{"compound": "ThFe2Al10", "space_group": "Cmcm", "method": "DFT-r2SCAN", "field gradient Vzz (Th) [×10²¹ V/m²]": 3.06, "field gradient's asymmetry (Th)": 0.45, "quadrupole coupling size (Th) [MHz]": 230, "highest NQR line (Th) [MHz]": 66.5, "field gradient Vzz (Fe) [×10²¹ V/m²]": -0.78, "field gradient's asymmetry (Fe)": 0.70}
{"compound": "P63/mmc InSe(0001) on P-3m1 AgScSe2(0001)", "method": "r²SCAN+rVV10 with HSE06 band edges", "valence offset (film less substrate) [eV]": -1.51, "conduction offset (film less substrate) [eV]": -1.74}
{"compound": "FrY(CO3)2", "space_group": "C2/c, #15", "method": "r²SCAN shifted to the HSE06 gap", "refractive index at 589 nm (at 21° from c)": 1.66, "refractive index at 589 nm (along b)": 1.71, "refractive index at 589 nm (at 42° from a)": 1.75}
{"compound": "LaYGeSe", "space_group": "R3m", "method": "DFT-r2SCAN", "density of states within about 0.4 eV of the Fermi level [states/eV per atom]": 0.264}
{"compound": "sodium platinum oxide Na2PtO2", "space_group": "Immm, #71", "method": "r²SCAN + spin-orbit coupling", "valence spin splitting [meV]": 0.00, "valence spin splitting coefficient α [eV Å]": 0.00, "conduction spin splitting [meV]": 0.00, "conduction spin splitting coefficient α [eV Å]": 0.00}
{"compound": "Ca2Mn(BO3)2", "space_group": "C2/m, #12", "method": "DFT-HSE06", "sizes of the largest moments within atomic spheres (Mn) [μB]": 4.24}
{"compound": "lithium dysprosium phosphide Li3DyP2", "space_group": "P-3m1, #164", "method": "r²SCAN shifted to the HSE06 gap", "remark": "4f levels left out", "theoretical onset above band gap [eV]": 1.01, "onset of direct absorption at 10 per μm [eV]": 1.98, "direct absorption at 589 nm [per μm]": 16, "efficiency of an ideal solar cell 0.5 μm thick by direct absorption [%]": 8.4}
{"compound": "calcium titanium lead oxide CaTiPb2O6", "space_group": "F-43m, #216", "method": "OFR2", "volume [Å³/atom]": 13.2}
{"compound": "Cs2CdBr2Cl2", "space_group": "I4/mmm, #139", "method": "r²SCAN+rVV10", "remark": "without LO-TO splitting", "top optical phonon [cm-1]": 227}
{"compound": "NiCo3O8", "space_group": "C2/m", "method": "r²SCAN+U", "field gradient Vzz (Ni) [×10²¹ V/m²]": -1.75, "field gradient's asymmetry (Ni)": 0.82, "quadrupole coupling size (Ni) [MHz]": 6.85, "highest NQR line (Ni) [MHz]": 3.79}
{"compound": "Hf3TaC4", "space_group": "R-3m", "method": "DFT-r2SCAN", "root-mean-square Fermi velocity [10⁵ m/s]": 7.48, "plasma frequency along a [eV]": 5.04, "plasma frequency along b [eV]": 5.04, "plasma frequency along c [eV]": 4.60}
{"compound": "titanium gold boride Ti2AuB2", "space_group": "Cmmm, #65", "method": "DFT-r2SCAN", "nearest neighbours (B–B) [Å]": 1.76, "nearest neighbours (Ti–B) [Å]": 2.33, "nearest neighbours (Au–B) [Å]": 2.40}
{"compound": "magnesium platinum gold oxide MgPtAu2O4", "space_group": "P2/m, #10", "system": "n-type carriers", "method": "HSE06 + spin-orbit coupling", "highest power factor over relaxation time (300 K) [×10¹⁰ W/(m K² s)]": 9.8, "highest power factor over relaxation time (600 K) [×10¹⁰ W/(m K² s)]": 30, "highest power factor over relaxation time (900 K) [×10¹⁰ W/(m K² s)]": 53}
{"compound": "amorphous 73.9ZrO2–8.7Al2O3–17.4SiO2 (mol%)", "method": "DFT-r2SCAN", "remark": "a learned potential made the glass", "static dielectric constant": 18.707}
{"compound": "Ag2SnGeCl6", "space_group": "R3", "method": "DFT-r2SCAN", "remark": "without LO-TO splitting", "top optical phonon [cm-1]": 292}
{"compound": "francium silver copper sulfide FrAgCu2S2", "space_group": "C2/c, #15", "system": "P-1 ordering", "method": "DFT-HSE06", "remark": "doubtful: it includes the strain energy of another functional's geometry", "energy relative to the C2/m order with 67% unlike pairs [meV/atom]": 0.120}
{"compound": "HfTeSe", "space_group": "C2/m", "system": "at 2 GPa", "method": "r²SCAN+D3(BJ)", "lowest optical phonon at the zone centre (negative if imaginary) [cm⁻¹]": 60.48}
{"compound": "Cs5AuPoO2", "space_group": "P4/mmm, #123", "method": "r²SCAN+rVV10", "mean electron mass [m_e]": 0.93}
{"compound": "MnTeSe4", "space_group": "P2/m, #10", "method": "r²SCAN + spin-orbit coupling", "orbital moments (spins along b, Mn) [μB]": 0.030}
{"compound": "LaSc2Zr", "space_group": "R3m", "method": "DFT-r2SCAN", "volume [Å³/atom]": 26.8}
{"compound": "barium americium sulfide Ba2AmS6", "space_group": "P42/nmc, #137", "method": "r²SCAN+rVV10", "band centre from the valence band top (filled shells, S 3p) [eV]": -2.64}
{"compound": "magnesium vanadium boride MgVB4", "space_group": "P6/mmm, #191", "method": "r²SCAN + spin-orbit coupling", "orbital moments (spins along [120], V) [μB]": -0.015}
{"compound": "AgHg2GaTe4", "space_group": "I-42m", "system": "+1.2% biaxial strain in the (001) plane", "method": "PBEsol+D3", "energy relative to the unstrained cell [meV/atom]": 0.984, "mean in-plane stress, positive in tension [GPa]": 0.465}
{"compound": "AgAlGeTe4", "space_group": "I-4, #82", "system": "mobile holes (h⁺)", "method": "r²SCAN + spin-orbit coupling", "remark": "The undoped crystal's own electrons and holes change the coefficient by 10 μV/K or more up to 10¹⁸ per cm³ at 600 K and up to 10¹⁹ at 900 K, and the second set's often at heavier doping and lower temperature too. Those values hang on the gap, and on giving electrons and holes the same relaxation time. r2SCAN usually makes a gap too narrow. HSE06 gives these bands a gap of 0.88 eV", "highest power factor over relaxation time (300 K) [×10¹⁰ W/(m K² s)]": 8.2, "highest power factor over relaxation time (600 K) [×10¹⁰ W/(m K² s)]": 24, "highest power factor over relaxation time (900 K) [×10¹⁰ W/(m K² s)]": 37}
{"compound": "intermetallic CrRh6Ga", "space_group": "P4/mmm, #123", "method": "r²SCAN + spin-orbit coupling", "magnetic anisotropy constant [MJ/m³]": 0.37, "magnetic anisotropy energy [meV per magnetic atom]": 0.25}
{"compound": "Rh2Zn3", "space_group": "P4/m", "method": "DFT-r2SCAN", "interband ε2 (0.5 eV)": 43, "interband ε2 (0.75 eV)": 27, "interband ε2 (1 eV)": 27, "interband ε2 (1.25 eV)": 28, "interband ε2 (1.5 eV)": 25, "interband ε2 (2 eV)": 19}
{"compound": "intermetallic TaNbRh4Al6", "space_group": "I4/mmm, #139", "method": "PET-OMat-S (machine-learned potential)", "remark": "without LO-TO splitting", "top optical phonon [cm-1]": 372}
{"compound": "intermetallic Ta5Fe", "space_group": "Cmmm, #65", "method": "DFT-PBEsol", "lowest optical phonon at the zone centre (negative if imaginary) [cm⁻¹]": 112.8}
{"compound": "W4S3Se5", "space_group": "Pm, #6", "system": "ε_biax = +1.6% in the (001) plane, all other strains zero", "method": "r²SCAN+D3(BJ)", "mean electron mass [m_e]": 0.45}
{"compound": "potassium yttrium titanium oxide KYTiO4", "space_group": "Pbcm, #57", "method": "DFT-r2SCAN", "mean Bader charge (K) [e]": 0.84, "mean Bader charge (Y) [e]": 2.22, "mean Bader charge (Ti) [e]": 2.28, "mean Bader charge (O) [e]": -1.33}
{"compound": "BaCaPd4Sn2", "space_group": "P-6m2", "method": "DFT-r2SCAN", "states at the Fermi level [per eV per atom]": 0.54}
{"compound": "Cu5SnO4(BO3)2", "space_group": "P21/c, #14", "method": "DFT-r2SCAN", "effective density of valence states at 300 K [per cm³]": 1.7e+20, "distance to the next valence band of its spin [eV]": 0.00, "distance to the valence top of the other spin [eV]": 0.03}